{"compound": "a-Al2O3 with a PbW overlayer", "method": "r²SCAN", "remark": "a learned potential made the glass; this method failed a lab check: effective work function on HfO₂", "effective work function [eV]": 4.14}
{"compound": "V3Sn(100)/CsPbCl3(100)", "method": "r2SCAN+rVV10", "remark": "this method failed a lab check: work of separation", "work of separation [J/m²]": 1.47}
{"compound": "TlSnSbBr6", "space_group": "P42nm", "system": "121Sb Mössbauer spectrum", "method": "r2SCAN+rVV10", "isomer shift against InSb (Sb) [mm/s]": -9.34, "quadrupole coupling (Sb) [mm/s]": 1.91, "field gradient Vzz (Sb) [×10²¹ V/m²]": -4.35, "field gradient's asymmetry (Sb)": 0.48}
{"compound": "Ta3C4", "space_group": "Immm", "method": "PBEsol", "remark": "doubtful: the cell's symmetry or starting geometry may have kept it from a lower structure", "density of states within about 0.2 eV of the Fermi level [states/eV per atom]": 0.381}
{"compound": "NbNi2", "space_group": "Immm", "method": "PBEsol", "volume [Å³ per atom]": 12.6}
{"compound": "La2SnAs4", "space_group": "P-4m2, tetragonal", "method": "r2SCAN+rVV10", "permittivity at 633 nm (ε1)": 5.4, "permittivity at 633 nm (ε2)": 7.7}
{"compound": "K2ReI2Cl4", "space_group": "I4/mmm, tetragonal", "method": "r2SCAN+rVV10 shifted to the HSE06 gap", "refractive index at 589 nm (across c)": 1.99, "refractive index at 589 nm (along c)": 2.21}
{"compound": "Sr2Au3Al6", "space_group": "P-62m, hexagonal", "method": "r²SCAN", "remark": "metallic, and in good metals electrons carry most of the heat", "bulk over shear modulus": 2.09, "longitudinal sound speed [km/s]": 4.32, "transverse sound speed [km/s]": 2.34, "mean sound speed [km/s]": 2.61, "Debye temperature [K]": 280, "minimum lattice thermal conductivity [W/(m K)]": 0.65}
{"compound": "Sr2Pd4Al3", "space_group": "Cmce", "method": "r²SCAN", "resistivity times mean free path along worst axis [×10⁻¹⁶ Ω m²]": 26.6}
{"compound": "Au4Ag2ZnCd", "space_group": "I4/mmm, tetragonal", "system": "uniaxial strain ∥ [110]: +2%", "method": "PET-MAD-S 1.6 (machine-learned potential)", "lowest optical phonon at the zone centre (negative if imaginary) [cm⁻¹]": 48.14}
{"compound": "Cu2ZnSnTe2Se2(100) slab", "space_group": "C2, monoclinic", "method": "r2SCAN+rVV10", "surface ionization energy [eV]": 4.85}
{"compound": "C8H12Br4", "space_group": "P2_1/c, monoclinic", "method": "r2SCAN+rVV10", "electrons per atom (filled shells, C 2p)": 3.1, "electrons per atom (filled shells, H 1s)": 0.7, "band centre from the valence band top (filled shells, H 1s) [eV]": -5.08, "electrons per atom (filled shells, Br 4p)": 5.2, "band centre from the valence band top (filled shells, Br 4p) [eV]": -1.37}
{"compound": "Cs4KCuO2Te", "space_group": "P4/mmm", "system": "on the lattice of Cs4KCuO2Se", "method": "HSE06", "calculated smallest direct gap [eV]": 2.102}
{"compound": "Tb3Co11B4", "space_group": "P6/mmm, hexagonal", "method": "r²SCAN", "site moments without 4f moments (B) [μB]": -0.03}
{"compound": "Sc2ZnSe", "space_group": "Cmcm, orthorhombic", "method": "r²SCAN", "remark": "metallic, and in good metals electrons carry most of the heat", "bulk over shear modulus": 1.72, "longitudinal sound speed [km/s]": 5.50, "transverse sound speed [km/s]": 3.15, "mean sound speed [km/s]": 3.50, "Debye temperature [K]": 385, "minimum lattice thermal conductivity [W/(m K)]": 0.90}
{"compound": "Pd9AgBi2", "space_group": "P4/mmm, tetragonal", "system": "under an applied pressure of 4 GPa", "method": "PET-MAD-S 1.6 (machine-learned potential)", "volume [Å³ per atom]": 16.2}
{"compound": "As16Te3", "space_group": "R-3m, rhombohedral", "method": "r2SCAN+rVV10", "colour CIELAB (L*)": 82, "colour CIELAB (a*)": 1, "colour CIELAB (b*)": -4, "colour CIELAB (C*)": 4}
{"compound": "MgRuIn4", "space_group": "I4/mcm, tetragonal", "method": "r²SCAN", "energy of formation [eV per atom]": -0.12}
{"compound": "HgZn3Se4", "space_group": "Pmn21", "method": "HSE06", "volume [Å³ per atom]": 24.6}
{"compound": "Cr2CoGe", "space_group": "P4/mmm, tetragonal", "method": "rVV10", "density of states within about 0.2 eV of the Fermi level [states/eV per atom]": 1.006, "mean Fermi velocity [10⁵ m/s]": 2.024}
{"compound": "Na2SrHgBr6", "space_group": "R3", "method": "r2SCAN+rVV10", "electrons per atom (filled shells, Hg 5d)": 10, "band centre from the valence band top (filled shells, Hg 5d) [eV]": -5.19, "electrons per atom (filled shells, Br 4p)": 5.7, "band centre from the valence band top (filled shells, Br 4p) [eV]": -1.05}
{"compound": "Rb2HfI2Cl4", "space_group": "I4/mmm, tetragonal", "method": "r2SCAN+rVV10", "energy of formation [eV per atom]": -2.02}
{"compound": "Pt3Cu12Au", "space_group": "P4/mmm", "method": "r²SCAN", "colour CIELAB (L*)": 84, "colour CIELAB (a*)": 1, "colour CIELAB (b*)": 5, "colour CIELAB (C*)": 5}
{"compound": "CoMnCrO4", "space_group": "P4122", "system": "at 300 K", "method": "r2SCAN+U", "cubic forces at classical thermal displacements percent of harmonic": 16, "four phonon percent of heat carrying phonons scattering": 2, "tunnelling percent of conductivity": 4}